formula & space group & theory & calculated E$_{g}$^dir [eV] & calculated band gap including spin-orbit coupling [eV] & observed \\
\hline
SnSe$_{2}$ (stannic selenide) & Fdd2, #43 & HSE06 & 2.40 & 2.30 & SnSe2 (CdI2 type, P-3m1): smallest direct gap = 1.62 eV (single crystal, 300 K, forbidden direct transitions, optical absorption edge); SnSe2 (P-3m1): band gap = 1.0 eV \\